Computed values

* CoO$_{2}$ (#12): r2SCAN+U+rVV10 bulk modulus K 81 GPa